{"compound": "α-AlF6Li3", "lab value": "heat capacity = 48.4 cal/(mol K) (298 K)", "method": "r2SCAN", "C_V at 50 K [J/(mol K)]": 19, "C_V at 100 K [J/(mol K)]": 69, "C_V at 200 K [J/(mol K)]": 153, "C_V at 298 K [J/(mol K)]": 194, "C_V at 600 K [J/(mol K)]": 233, "C_V at 1000 K [J/(mol K)]": 243}